formula  space group  system  method  remark  heat of solution at saturation [eV]  change of volume [Å³ per solute atom]
alpha-tungsten carbide  -  Cu in dilute solid solution  r2SCAN  it replaces W  4.23  -0.9
NiCu$_3$ intermetallic  Pm-3m  Al in dilute solid solution  r2SCAN  it replaces Cu  0.11  1.9
barium silicide Ba$_4$Si$_{23}$  Pm-3n  Sn in dilute solid solution  r2SCAN  it replaces Ba  -0.42  -7.5
B2 CoGa  Pm-3m  Al in dilute solid solution  r2SCAN  it replaces Ga  0.00  -0.6